TiC(110)–Re(0001) interface by r2SCAN+rVV10 -> interfacial distance 1.41 Å
BaSO<sub>4</sub>(100)–Ag(111) interface by r2SCAN+rVV10 -> interfacial distance 1.76 Å